Calculated properties

Formula & Symmetry & Method & Result \\
\hline
HfCuTlS$_{3}$ & Cmcm & r2SCAN+rVV10 & cell volume 501.8 Å³; number of atoms in the cell 24; volume per atom 20.91 Å³ \\
Ba2NiLi & R3m & HSE06 hybrid DFT & cell volume (hexagonal axes, 12 atoms) 452.5 Å³; volume per atom 37.71 Å³ \\
CrNiNa$_{2}$F$_{7}$ & Imma & GGA-PBEsol & cell volume (Z = 4) 537.9 Å³ \\
Ta2MoC2 & P4/m & r2SCAN meta-GGA & cell volume 620.5 Å³; number of atoms in the cell 50; volume per atom 12.41 Å³ \\
BiTi$_{2}$ & I4/mmm & r2SCAN+rVV10 & cell volume (Z = 4) 245.0 Å³ \\
GeSiN$_{2}$S & C2 & r2SCAN+rVV10 & cell volume 891.0 Å³; number of atoms in the cell 60; volume per atom 14.85 Å³ \\
Sn$_{4}$Se$_{7}$S & P3m1 & r2SCAN+rVV10 & cell volume 311.3 Å³; number of formula units Z 1 \\
Ni$_{2}$MgSi$_{2}$ & Cmcm & r2SCAN meta-GGA & cell volume 279.0 Å³; number of formula units Z 4 \\
half-Heusler SnNiTi & F$\bar{4}$3m & DFT-LDA & cell volume 196.2 Å³; number of atoms in the cell 12 \\
CrW & Pm-3m & GGA-PBEsol & cell volume 26.88 Å³; number of formula units Z 1; volume per atom 13.44 Å³ \\
BiAsSe$_{3}$ & C2/m & r2SCAN+D4 & cell volume 544.6 Å³; number of atoms in the cell 20 \\
Rh$_{3}$Fe & P6$_{3}$/mmc & r2SCAN meta-GGA & cell volume (Z = 2) 107.7 Å³; volume per atom 13.46 Å³ \\
LuAlB$_{2}$O$_{6}$ & R$\bar{3}$ & r2SCAN meta-GGA & cell volume (hexagonal axes, Z = 3) 285.3 Å³ \\
Cu$_{5}$Si & P$\bar{6}$2m & r2SCAN-L & cell volume (6 atoms) 70.80 Å³ \\
AlYO$_{2}$S & P4mm & SevenNet-l3i5+D3(BJ) (machine-learned potential) & cell volume (Z = 1) 71.77 Å³ \\
SnZrBr6 & R-3 & PET-OMAD-S (machine-learned potential) & cell volume (hexagonal axes) 755.4 Å³; number of atoms in the cell 24; volume per atom 31.48 Å³ \\
Nb$_{2}$MgLi$_{2}$O$_{7}$ & I4/mmm & GGA-PBE & cell volume (Z = 2) 282.2 Å³; volume per atom 11.76 Å³ \\
ScCr2O3Cl3 & P21/m & r2SCAN+rVV10 & cell volume 1200 Å³; number of atoms in the cell 72 \\
AlTi$_{5}$Sb$_{3}$ & Cmcm & r2SCAN meta-GGA & cell volume (Z = 4) 665.6 Å³ \\
NbCs$_{3}$F$_{8}$ & P6$_{3}$mc & r2SCAN meta-GGA & cell volume (24 atoms) 481.9 Å³ \\
SnBiSbTe4 & R3m & rev-vdW-DF2 & cell volume (hexagonal axes) 700.9 Å³; number of formula units Z 3 \\
Ga$_{11}$SiO$_{18}$ & Cm & r2SCAN meta-GGA & cell volume (60 atoms) 635.4 Å³; volume per atom 10.59 Å³ \\
Y$_{2}$S$_{2}$Se & R$\bar{3}$m & rVV10 & cell volume (hexagonal axes) 402.5 Å³; number of atoms in the cell 15 \\
cubic perovskite TiBaO$_{3}$ & - & r2SCAN meta-GGA & cell volume 63.72 Å³; number of atoms in the cell 5 \\
BiS$_{2}$ & C2/m & r2SCAN+rVV10 & cell volume (24 atoms) 576.2 Å³ \\
Zr$_{2}$Sc$_{5}$ & C2/c & r2SCAN meta-GGA & cell volume (Z = 4) 681.0 Å³ \\
CaHgAs & P63/mmc & GGA-PBE & cell volume 150.2 Å³; number of atoms in the cell 6 \\
In$_{4}$PAs$_{3}$ & Amm2 & GGA-PBEsol & cell volume 439.7 Å³; number of atoms in the cell 16 \\
ZnCdMgO$_{3}$ & P3m1 & r2SCAN meta-GGA & cell volume (12 atoms) 158.6 Å³ \\
MoHf$_{2}$ & P$\bar{3}$m1 & HSE06 hybrid DFT & cell volume 117.8 Å³; number of formula units Z 2; volume per atom 19.64 Å³ \\
orthorhombic V$_{2}$O$_{5}$ & Pmmn & GGA-PBE & cell volume (14 atoms) 201.7 Å³; volume per atom 14.41 Å³ \\
Co3Ni & Imm2 & EAM (force field) & cell volume (Z = 2) 88.69 Å³ \\